{"formula": "Nb₄Mo", "sg": "I4/m", "xc": "r2SCAN meta-GGA", "volume of the conventional unit cell [Å³]": 174.8, "number of atoms in the cell": 10}
{"formula": "Mg₄HgO₅", "sg": "I4/m", "xc": "SevenNet-0 (machine-learned potential)", "volume of the conventional unit cell [Å³]": 217.3, "number of atoms in the cell": 20}
{"formula": "cadmium(II) bromide", "sg": "Cmcm", "xc": "HSE06+D3", "volume of the conventional unit cell (12 atoms) [Å³]": 375.2}
{"formula": "BaY₂ZnO₅", "sg": "Pnma", "xc": "revPBE", "volume of the conventional unit cell [Å³]": 520.2, "number of atoms in the cell": 36}
{"formula": "Hf₃ZrO", "sg": "Pm3̄m", "xc": "DFT (PBEsol)", "volume of the conventional unit cell (Z = 1) [Å³]": 88.81}
{"formula": "V₃Mo₃Pd₂", "sg": "R32", "xc": "PET-OMat-S (machine-learned potential)", "volume of the conventional unit cell (hexagonal axes) [Å³]": 353.3, "number of formula units Z": 3, "volume per atom [Å³]": 14.72}
{"formula": "PbSc₂₃Se₂₄S₂₄", "sg": "P1", "xc": "r2SCAN meta-GGA", "volume of the conventional unit cell (144 atoms) [Å³]": 3132, "volume per atom [Å³]": 21.75}
{"formula": "CdSiAs2", "sg": "P-4m2", "xc": "LAK", "volume of the conventional unit cell (Z = 1) [Å³]": 100.7, "volume per atom [Å³]": 25.17}
{"formula": "AuInTe₂", "sg": "R3m", "xc": "DFT (PBEsol)", "volume of the conventional unit cell (hexagonal axes, 12 atoms) [Å³]": 392.6}
{"formula": "Sr₃MnO₅", "sg": "P4/mmm", "xc": "r2SCAN+U", "volume of the conventional unit cell (9 atoms) [Å³]": 124.7}
{"formula": "NiAuTe", "sg": "F-43m", "xc": "PET-OMat-S (machine-learned potential)", "volume of the conventional unit cell (Z = 4) [Å³]": 233.6}
{"formula": "InAl₂GaTeSe₃", "sg": "Cm", "xc": "HSE06+D3(BJ)", "volume of the conventional unit cell [Å³]": 420.2, "number of formula units Z": 2}